Calculated properties

CaNiGe (P4/nmm, #129) was studied in PBEsol+DMFT, where its Sommerfeld coefficient γ equals 5.832 mJ/(mol K²).
LaLuCo2Si2 (Imma) was studied in PBEsol+DMFT, where its Sommerfeld coefficient γ equals 6.084 mJ/(mol K²).
Within PBEsol+DMFT, Ni₆SnSb (P6̄m2, #187) (superlattice with 1/1 periodicity) is found to have a Sommerfeld coefficient γ of 16.808 mJ/(mol K²).
Mn2Ni3 (R-3m) was studied in PBEsol+DMFT, where its Sommerfeld coefficient γ equals 41.245 mJ/(mol K²).
Within PBEsol+DMFT, Ta₃Pd (Pm3̄n, #223) is found to have a Sommerfeld coefficient γ of 7.860 mJ/(mol K²).
Within PBEsol+DMFT, TiPtSi (Pnma, #62) is found to have a Sommerfeld coefficient γ of 1.302 mJ/(mol K²).
Sr₂PdAgN (P4/mmm, #123) was studied in PBEsol+DMFT, where its Sommerfeld coefficient γ equals 2.940 mJ/(mol K²).
HfTiRu (Cmcm) was studied in PBEsol+DMFT, where its Sommerfeld coefficient γ equals 7.560 mJ/(mol K²).
Within PBEsol+DMFT, CoPdPt₃Ni₄ (Fmm2, #42) is found to have a Sommerfeld coefficient γ of 142.38 mJ/(mol K²).
Within PBEsol+DMFT, ScTiIrNi(110) (F4̄3m, #216) (8.8 Å thin film) is found to have a Sommerfeld coefficient γ of 9.216 mJ/(mol K²).
Ti₂TaMoCo₁₂ (Fmm2, #42) (under an applied pressure of 2.5 GPa) was studied in PBEsol+DMFT, where its Sommerfeld coefficient γ equals 76.98 mJ/(mol K²).
NbMn4P2 (P42/mnm) was studied in PBEsol+DMFT, where its Sommerfeld coefficient γ equals 28.287 mJ/(mol K²).
BaRh₃Zn₂ (P6/mmm, #191) (-2.4% (0001) biaxial strain) was studied in PBEsol+DMFT, where its Sommerfeld coefficient γ equals 13.584 mJ/(mol K²).
Mg₃MoN₃ (Cmcm, #63) was studied in PBEsol+DMFT, where its Sommerfeld coefficient γ equals 2.751 mJ/(mol K²).
Within PBEsol+DMFT, Ba₂RuZnO₆ (Fm3̄m, #225) (-2% [111] uniaxial strain) (remark: not the ground state) is found to have a Sommerfeld coefficient γ of 47.68 mJ/(mol K²).
V3Mo3Sb2 (R32) was studied in PBEsol+DMFT, where its Sommerfeld coefficient γ equals 15.928 mJ/(mol K²).